{"formula": "Zr2Ni3In5", "sg": "Cmc21", "xc": "r2SCAN meta-GGA", "mean Bader basin volume (Zr) [Å³]": 16.2, "mean Bader basin volume (Ni) [Å³]": 16.4, "mean Bader basin volume (In) [Å³]": 20.4}
{"formula": "ScAuAl", "sg": "Pnma, #62", "xc": "r2SCAN meta-GGA", "mean Bader basin volume (Sc) [Å³]": 11.6, "mean Bader basin volume (Au) [Å³]": 34.4, "mean Bader basin volume (Al) [Å³]": 9.4}
{"formula": "Ag₉InGa₂", "sg": "P4/mmm, #123", "xc": "r2SCAN meta-GGA", "mean Bader basin volume (Ag) [Å³]": 17.7, "mean Bader basin volume (In) [Å³]": 18.2, "mean Bader basin volume (Ga) [Å³]": 15.7}
{"formula": "C₆H₁₄N₄", "sg": "C2/c, #15", "xc": "r²SCAN+rVV10", "mean Bader basin volume (C) [Å³]": 8.6, "mean Bader basin volume (H) [Å³]": 6.5, "mean Bader basin volume (N) [Å³]": 13.2}
{"formula": "NiGe₁₄Si₁₇", "sg": "Pm, #6", "xc": "r2SCAN meta-GGA", "mean Bader basin volume (Ni) [Å³]": 17.8, "mean Bader basin volume (Ge) [Å³]": 22.6, "mean Bader basin volume (Si) [Å³]": 19.7}
{"formula": "Sb2Po2S", "sg": "R-3m", "xc": "r²SCAN+rVV10", "mean Bader basin volume (Sb) [Å³]": 24.9, "mean Bader basin volume (Po) [Å³]": 40.5, "mean Bader basin volume (S) [Å³]": 24.8}
{"formula": "Rb₂Tl₂Te₃", "sg": "C2/m, #12", "xc": "r²SCAN+rVV10", "mean Bader basin volume (Rb) [Å³]": 30.6, "mean Bader basin volume (Tl) [Å³]": 33.3, "mean Bader basin volume (Te) [Å³]": 51.3}
{"formula": "Ir₁₁Zn₆B₅", "sg": "Pmm2, #25", "xc": "r2SCAN meta-GGA", "mean Bader basin volume (Ir) [Å³]": 16.6, "mean Bader basin volume (Zn) [Å³]": 10.1, "mean Bader basin volume (B) [Å³]": 6.0}
{"formula": "Fr₃H₂Br", "sg": "P3̄m1, #164", "xc": "r²SCAN+rVV10", "mean Bader basin volume (Fr) [Å³]": 46.8, "mean Bader basin volume (H) [Å³]": 20.4, "mean Bader basin volume (Br) [Å³]": 46.2}
{"formula": "C6H8IN3O2", "sg": "P-1", "xc": "r²SCAN+rVV10", "mean Bader basin volume (C) [Å³]": 8.6, "mean Bader basin volume (H) [Å³]": 5.8, "mean Bader basin volume (O) [Å³]": 16.0, "mean Bader basin volume (N) [Å³]": 11.4, "mean Bader basin volume (I) [Å³]": 45.9}
{"formula": "Rb₂(AsF₆)Br", "sg": "C2/m, #12", "xc": "r2SCAN meta-GGA", "mean Bader basin volume (Rb) [Å³]": 28.7, "mean Bader basin volume (As) [Å³]": 5.0, "mean Bader basin volume (Br) [Å³]": 50.4, "mean Bader basin volume (F) [Å³]": 15.5}
{"formula": "Y₂Pt₂Si", "sg": "C2/c, #15", "xc": "r2SCAN meta-GGA", "mean Bader basin volume (Y) [Å³]": 15.2, "mean Bader basin volume (Pt) [Å³]": 25.2, "mean Bader basin volume (Si) [Å³]": 19.1}
{"formula": "CaEuNCl", "sg": "R3m", "xc": "r2SCAN meta-GGA", "mean Bader basin volume (Ca) [Å³]": 13.0, "mean Bader basin volume (Eu) [Å³]": 19.9, "mean Bader basin volume (N) [Å³]": 19.2, "mean Bader basin volume (Cl) [Å³]": 28.0}
{"formula": "US₂I₂", "sg": "C2/m, #12", "xc": "r²SCAN+rVV10", "mean Bader basin volume (U) [Å³]": 20.0, "mean Bader basin volume (S) [Å³]": 28.2, "mean Bader basin volume (I) [Å³]": 46.2}
{"formula": "LiCa₂CuN₂", "sg": "P4₂/mnm, #136", "xc": "r2SCAN meta-GGA", "mean Bader basin volume (Li) [Å³]": 3.6, "mean Bader basin volume (Ca) [Å³]": 13.5, "mean Bader basin volume (Cu) [Å³]": 21.0, "mean Bader basin volume (N) [Å³]": 19.8}
{"formula": "olivine-type Mn₂SnSe₄", "xc": "r²SCAN+rVV10", "mean Bader basin volume (Mn) [Å³]": 12.8, "mean Bader basin volume (Sn) [Å³]": 20.7, "mean Bader basin volume (Se) [Å³]": 31.0}
{"formula": "RbNaZrO3", "sg": "C2/c", "xc": "r2SCAN meta-GGA", "mean Bader basin volume (Rb) [Å³]": 26.0, "mean Bader basin volume (Na) [Å³]": 8.5, "mean Bader basin volume (Zr) [Å³]": 11.4, "mean Bader basin volume (O) [Å³]": 18.3}
{"formula": "KNaCe₂Br₈", "sg": "P2/m, #10", "xc": "r²SCAN+U", "mean Bader basin volume (K) [Å³]": 21.9, "mean Bader basin volume (Na) [Å³]": 10.3, "mean Bader basin volume (Ce) [Å³]": 21.5, "mean Bader basin volume (Br) [Å³]": 45.0}
{"formula": "Cu2WSe4", "sg": "I-42m", "xc": "r²SCAN+rVV10", "mean Bader basin volume (Cu) [Å³]": 14.1, "mean Bader basin volume (W) [Å³]": 15.8, "mean Bader basin volume (Se) [Å³]": 30.1}
{"formula": "Ba₃Ag₄Zn₄", "sg": "Immm, #71", "xc": "r2SCAN meta-GGA", "mean Bader basin volume (Ba) [Å³]": 29.1, "mean Bader basin volume (Ag) [Å³]": 27.8, "mean Bader basin volume (Zn) [Å³]": 23.2}
{"formula": "Pd₅Cu₂Sn", "sg": "I4/mmm, #139", "xc": "r2SCAN meta-GGA", "mean Bader basin volume (Pd) [Å³]": 16.0, "mean Bader basin volume (Cu) [Å³]": 11.9, "mean Bader basin volume (Sn) [Å³]": 14.8}
{"formula": "SrFeCl4", "sg": "I4122", "xc": "r²SCAN+U+rVV10", "mean Bader basin volume (Sr) [Å³]": 18.4, "mean Bader basin volume (Fe) [Å³]": 13.8, "mean Bader basin volume (Cl) [Å³]": 34.5}
{"formula": "Sc4Te4Se", "sg": "C2/m", "xc": "r²SCAN+rVV10", "mean Bader basin volume (Sc) [Å³]": 11.9, "mean Bader basin volume (Te) [Å³]": 39.0, "mean Bader basin volume (Se) [Å³]": 30.6}
{"formula": "Mn₂CuAl₃", "sg": "P4/mmm, #123", "xc": "r2SCAN meta-GGA", "mean Bader basin volume (Mn) [Å³]": 15.6, "mean Bader basin volume (Cu) [Å³]": 17.4, "mean Bader basin volume (Al) [Å³]": 10.8}